Computed values

r2SCAN predicts that the (011) surface of NdNiC2 (Amm2) (ending in Ni over C) has a workfunction of 3.91 eV. PBEsol gives MgCdCoAs2O8 (P1) a magnetization M of 0.23 μB/atom. r2SCAN predicts that CaAu4As (F-43m) has a D(E_F) with spin-orbit interaction of 0.40 per eV per atom. r2SCAN+rVV10 gives the cubic GaN(110)/tetragonal SnO2(110) interface a work of separation of 1.09 J m⁻², a smallest cross-interface atomic separation of 1.92 Å and an interface dipole (ID) of -0.261 eV. r2SCAN+rVV10 gives monoclinic Be2Cl6KRb (C2/c) a Bader volume averaged over Rb sites of 27.8 Å3, a Bader volume averaged over K sites of 21.3 Å3, a Bader volume averaged over Be sites of 2.1 Å3 and a Bader volume averaged over Cl sites of 36.4 Å3. HSE06 gives monoclinic Ba5Br5Ir (C2/m) a theoretical bandgap energy of 0.52 eV. PBEsol predicts that BaLa2O3 (P-3m1) has a lowest ω_opt(Γ) (< 0 if imaginary) of 82.27 cm-1. r2SCAN shifted to the HSE06 gap gives triclinic CaMoN2O (P1) a theoretical absorption edge offset above E_g of 0.01 eV, an absorption threshold for vertical transitions at α = 10 μm⁻¹ of 2.65 eV, a direct-transition absorption coefficient α(589 nm) of 5.7 per μm and an ideal solar cell efficiency for a 0.5 μm thick absorber with direct absorption only of 27.5 %. r2SCAN predicts that tetragonal Mn2V3W (P4/mmm) has an imaginary dielectric function ε_2 (interband only) at 3 eV of 23 and an imaginary dielectric function ε_2 (interband only) at 5 eV of 12. r2SCAN predicts that Sr2Mg4Au3In (P-4m2) has a C11 of 63.4 GPa, a C12 of 35.6 GPa, a C13 of 47.0 GPa, a C33 of 71.9 GPa, a C44 of 9.3 GPa and a C66 of 15.1 GPa. r2SCAN gives cubic InOSc3 (Pm-3m) a mass per unit volume of 5.06 g/cc, an energy above the lowest-energy combination of other phases of -25 meV per atom, an energy of cohesion of 5.08 eV per atom and a density of states at the Fermi level of 0.65 per eV per atom. r2SCAN gives orthorhombic Au3InLa3Mg2 (Amm2) (remark: metallic, and in good metals electrons carry most of the heat) a Pugh's ratio B/G of 2.81, a speed of sound (longitudinal) of 3.41 km s⁻¹, a speed of sound (transverse waves) of 1.68 km s⁻¹, a mean sound speed of 1.88 km s⁻¹, a Θ_D of 191 K and a minimum phonon thermal conductivity of 0.44 W/(m K). r2SCAN gives tetragonal CrGeOP (P4/nmm) an abs(C_Q) for O of 3.52 MHz and a highest zero-field quadrupole resonance frequency of the O nuclei of 1.05 MHz. LDA predicts that La4Al2O (I4/mmm) (on the lattice of La4In2O) has a D(E) averaged from about 0.2 eV below to about 0.2 eV above E_F of 0.887 states/eV per atom. r2SCAN gives manganese on the cadmium site in orthorhombic As4Cd2Ge (Pnma) (1 in 8) a total spin magnetic moment of the cell of 5 μB and a largest atomic spin magnetic moment of 4.388 μB. SevenNet-l3i5 (machine-learned potential) gives a neutral germanium vacancy in orthorhombic Cu2GeS2Se2Zn (Fmm2) (32-atom cell, from the pure elements) a formation energy E_f of 2.62 eV.